MgAgHf2Zr2Pd2 (space group P4mm), 1 + 1 superlattice by DFT-LDA -> density of states N(E) averaged over approximately E_F ± 0.4 eV 0.550 states/eV per atom
InTlHf2Sc4 (space group P4/mmm), (001) biaxial strain, ε = +1.5% by r2SCAN meta-GGA -> density of states N(E) averaged over approximately E_F ± 0.4 eV 0.949 states/eV per atom, energy relative to the unstrained structure 1.810 meV/atom, mean in-plane stress σ_∥ (positive = tensile) 0.884 GPa
B2 ruthenium aluminide (space group Pm-3m) by DFT-LDA -> density of states N(E) averaged over approximately E_F ± 0.4 eV 0.742 states/eV per atom
Mo4VGe3 (space group I4/mcm) by vdW-DF3-opt1 -> density of states N(E) averaged over approximately E_F ± 0.4 eV 0.641 states/eV per atom